We ran PBEsol on CaLiAl (P-62m, #189) and found that its unit cell volume (Z = 3) is 221.6 Å³ and its volume per atom is 24.62 Å³. We ran rev-vdW-DF2 on CaSn<sub>3</sub>Zn<sub>2</sub>O<sub>6</sub> (Cmm2, #35) and found that its unit-cell volume is 423.2 Å³ and its number of atoms in the cell is 24. When Pt<sub>2</sub>O<sub>3</sub> (P2/m, #10) is calculated with r2SCAN, the unit cell volume is 927.2 Å³, the number of atoms in the cell is 80 and the volume per atom is 11.59 Å³. We ran PET-OMAD-S (machine-learned potential) on YCu3P2 (P-3m1) and found that its volume of the conventional unit cell (Z = 1) is 86.51 Å³. When La<sub>2</sub>RhRuI<sub>2</sub> (P-3m1, #164) is calculated with vdW-DF-cx, the volume of the conventional unit cell (Z = 2) is 371.0 Å³ and the volume per atom is 30.92 Å³. When Ba2ZrPbO6 (P4/mmm) is calculated with AM05, the cell volume (Z = 1) is 152.2 Å³. We ran SevenNet-l3i5 (machine-learned potential) on Pb<sub>2</sub>HfSnO<sub>6</sub> (Fm-3m, #225) and found that its volume of the unit cell (Z = 4) is 567.3 Å³ and its volume per atom is 14.18 Å³. We ran r2SCAN on Ba<sub>2</sub>CN<sub>2</sub>BrCl (P1, #1) and found that its unit-cell volume is 181.1 Å³, its number of atoms in the cell is 7 and its volume per atom is 25.88 Å³.